Simulation summary

compound & space group & method & remark & magnetic moment per formula unit [μB] \\
\hline
LiBeSb & P63mc & HSE06 hybrid DFT & - & 0.00 \\
MnGa intermetallic & P2_13 & AM05 & another spin order may be lower & 2.84 \\
YZrB4 (yttrium zirconium boride) & P6/mmm & r2SCAN meta-GGA & - & 0.00 \\
Lu3InN2 (lutetium indium nitride) & P6_3/mmc & r2SCAN meta-GGA & - & 0.00 \\
NiPt & P-6m2 & DFT (PBEsol) & - & 1.02 \\
MnNiFe6Co6 intermetallic & Amm2 & r2SCAN meta-GGA & another spin order may be lower & 32.50 \\
Fe3GaPb2 intermetallic & P6/mmm & r2SCAN meta-GGA & - & 0.00 \\
K2TiSi3O9 & P6_3/m & HSE06 hybrid DFT & - & 0.00 \\
CoPtNi intermetallic & P3m1 & r2SCAN meta-GGA & another spin order may be lower & 2.94 \\
rocksalt uranium mononitride & - & HSE06 hybrid DFT & - & 1.76 \\
Zn2Gd intermetallic & Fd-3m & DFT-LDA & - & 0.00 \\
Ba2BiGa11O20 (barium bismuth gallium oxide) & Cm & r2SCAN meta-GGA & - & 0.00 \\
Rb2MnF4 (rubidium tetrafluoromanganate(II)) & Fmmm & PBEsol+U & - & 0.00 \\
Nb2Fe intermetallic & P-3m1 & r2SCAN meta-GGA & - & 0.00 \\
VSnS2Se2 & P-3m1 & DFT-LDA & another spin order may be lower & 0.95 \\
MgMnRhPt & F-43m & HSE06 hybrid DFT & - & 4.79 \\
Ni2FeCo intermetallic & I-4m2 & HSE06 hybrid DFT & another spin order may be lower & 6.38 \\
delafossite cuprous ferrite & R-3m & r2SCAN+U+rVV10 & - & 0.00 \\
SrN & Fm-3m & r2SCAN meta-GGA & - & 1.0 \\
Ca3YPd4 intermetallic & P4/mmm & r2SCAN meta-GGA & - & 0.00 \\
Sb3AsS6 & Pmc2_1 & r2SCAN+D4 & - & 0.00 \\
HoAl2 intermetallic & Fd-3m & DFT-LDA & not the ground state; doubtful: the cells may differ in a second way, such as a distortion that only some of them made, so their differences needn't come from the stated change & 3.56 \\
AlCrZr12N16 & P4/mmm & DFT (PBEsol) & the magnetic order is undecided & 0.00 \\
Ce3Ni2Sn7 intermetallic & Cmmm & r2SCAN meta-GGA & the magnetic order is undecided & 0.79 \\
Zr5Sb3 (zirconium antimonide) & P6_3/mcm & r2SCAN meta-GGA & - & 1.32 \\
HfZrRe4 intermetallic & P-3m1 & DFT (PBE) & - & 0.00 \\
Ba3OsN3 (barium osmium nitride) & P6_3/m & r2SCAN meta-GGA & - & 0.00 \\
HfAl2Ge (hafnium aluminum germanide) & I4/mmm & DFT (PBEsol) & - & 0.00 \\
SbAsTe3 & C2/m & r2SCAN+rVV10 & - & 0.00 \\
SmTiN2 (samarium titanium nitride) & Pmmn & r2SCAN meta-GGA & 4f moments left out & 0.00 \\
Sc2Fe3Al intermetallic & P6_3/mmc & r2SCAN meta-GGA & - & 0.00 \\
CsCrAs (cesium chromium arsenide) & P4/nmm & r2SCAN+rVV10 & - & 0.00 \\